First-principles data

Ba2MnReO6 (space group Fm-3m) by r2SCAN+U => per-atom electron population of the occupied O(2p) states 5.0, oxygen 2p band centre (filled states only, Fermi level at zero) -4.57 eV
Ag2GeHgSe4 (space group No. 121) by PBEsol (remark: without LO-TO splitting) => highest optical phonon frequency at Γ 259 1/cm
YPdGe (space group Imm2), neutral Y vacancy, site 4d at 0 0.33 0.01, Y-rich by r2SCAN => ΔEf 3.86 eV
BiPd5Si (space group No. 123) by r2SCAN => G 42.2 GPa, E 116 GPa, Poisson ratio (ν) 0.37, crystallographic density Dx 11.1 g/cm^3, inverse volume compressibility 152 GPa, universal anisotropy 1.0
Co2MnO8P2 (space group No. 14) by r2SCAN+U => nearest-neighbour P–O distance 1.53 Å, nearest-neighbour Co–O distance 1.98 Å, nearest-neighbour Mn–O distance 2.11 Å
Ge4Pd5Rh4 (space group No. 87) by r2SCAN => per-atom electron population of the occupied Ge(4p) states 2.6, germanium 4p band centre (filled states only, Fermi level at zero) -4.40 eV
GaMnO6Rh (space group No. 102) by r2SCAN+U => nearest-neighbour Mn–O distance 1.89 Å, nearest-neighbour Rh–O distance 1.93 Å, nearest-neighbour Ga–O distance 1.95 Å
ordered CaMg1.5Cd0.5 (space group No. 194) by r2SCAN => lightness in the CIE L*a*b* color space 89, CIELAB a* 2, colour coordinate b* 5, colour coordinate C* (CIELAB) 5
Cl6LiMnNa2 (space group No. 1) by HSE06 => largest absolute integrated magnetization in any Mn atomic sphere 3.76 μ_B
Zn2NF (space group I-42d) by r2SCAN => calculated E_gap 1.32 eV [experiment: Zn2NF (phase not stated): band gap 2.8 eV]
(010)-oriented BeMgSe2 surface (space group No. 8), 5.8 Å slab by r2SCAN => surface ionization potential (IP) 6.17 eV
Ag2GeO3 (space group P212121), electrons by HSE06+SOC => Seebeck coefficient S at T = 300 K and doping concentration 1e+18 cm⁻³ -375 μV K⁻¹, Seebeck coefficient S at T = 300 K and doping concentration 1e+19 cm⁻³ -186 μV K⁻¹, Seebeck coefficient S at T = 300 K and doping concentration 1e+20 cm⁻³ -55 μV K⁻¹
AlAu2Ti (space group No. 225) by PBEsol => magnetic moment per atom 0.00 μB/atom
B2BaBe2F2O6Zn (space group No. 147) by r2SCAN => static relative permittivity 8.9
CoFe2Pd8 (space group No. 12) by MVS => magnetic moment per atom 1.02 μB/atom
ZnSiAsP (space group Cc) by r2SCAN => compression modulus 85 GPa
(001)-oriented PbTe32Zn31 surface (space group No. 6) by r2SCAN+rVV10 => surface energy γ 0.51 J/m²
zinc-blende ZnTe (110)/cubic ScNiBi (110) interface by r2SCAN+rVV10 with HSE06 band edges => valence band discontinuity ΔEv (positive if higher in ZnTe) -1.55 eV, conduction band discontinuity ΔEc (positive if higher in ZnTe) 0.277 eV
Hf2O6RbY (space group No. 14) by r2SCAN => mean atomic volume 14.3 A^3/atom
Cu2O6TeTl2 (space group No. 12) by r2SCAN => energy separation to the next valence band of the same spin 0.07 eV
La3P2Te (space group No. 71) by r2SCAN+rVV10 => per-atom electron population of the occupied La(5d) states 2.0, per-atom electron population of the occupied La(4f) states 0.2, lanthanum 4f band centre (filled states only, Fermi level at zero) -2.25 eV, per-atom electron population of the occupied P(3p) states 3.8, phosphorus 3p band centre (filled states only, Fermi level at zero) -2.44 eV, per-atom electron population of the occupied Te(5s) states 1.5
tetragonal CoGa3 (001) on monoclinic Li3TaO4 (001) by r2SCAN+rVV10 (remark: this method failed a lab check: work of separation) => work of separation (WoS) 1.14 J/m²
CrHfW (space group No. 74) by r2SCAN => Hf-5d N(EF) per eV per Hf atom 0.28, W-5d N(EF) per eV per W atom 0.27, Cr-3d N(EF) per eV per Cr atom 0.51
ordered MnAu5Al0.5In0.5 (space group No. 139) by PBEsol => crystallographic density Dx 14.73 g/cm^3, lattice parameter c 15.32 Å, mean bond length at the In site for 8-fold coordination 2.749 Å, mean bond length at the Al site for 8-fold coordination 2.687 Å
Ta3V8Al (space group P3m1) by r2SCAN => real permittivity ε′ at 633 nm 1.3, absorptive part ε2 of the complex permittivity for 633 nm light 30
AcCrO4Sr (space group No. 107) by r2SCAN+U shifted to the HSE06 gap => E_onset (direct absorption, α = 1/μm) 4.46 eV, calculated absorption onset energy minus bandgap 0.57 eV, E_onset (direct absorption, α = 10/μm) 5.53 eV, α_direct at λ = 589 nm 0.00 per μm, limiting efficiency of a 0.5-micrometre-thick solar cell based on the direct absorption spectrum 0.0 %
BaReN3 (space group C2/c) by HSE06 => calculated E_gap 2.78 eV
rhombohedral Al6Ge5 (10-11)/rhombohedral CaPtF6 (01-12) interface by r2SCAN+rVV10 with HSE06 band edges => valence band discontinuity ΔEv (positive if higher in Al6Ge5) 3.63 eV, conduction band discontinuity ΔEc (positive if higher in Al6Ge5) -0.21 eV
ZrCu2Cd (space group Fm-3m), on the lattice of ZrCu2Ga by PET-OMAD-S (machine-learned potential) => minimum optical phonon frequency ω_min at the Γ point (imaginary modes negative) 158.5 1/cm
CuHgO4Pb (space group No. 74) by HSE06 => calculated E_gap 0.77 eV
MoTaTi (space group No. 12) by r2SCAN => mean atomic volume 16.7 A^3/atom
ClF4Pu2 (space group No. 166) by r2SCAN+U => per-atom electron population of the occupied Pu(6d) states 0.8, plutonium 6d band centre (filled states only, Fermi level at zero) -7.90 eV, per-atom electron population of the occupied Pu(5f) states 5.6, plutonium 5f band centre (filled states only, Fermi level at zero) -1.40 eV, per-atom electron population of the occupied Cl(3p) states 5.4, chlorine 3p band centre (filled states only, Fermi level at zero) -5.87 eV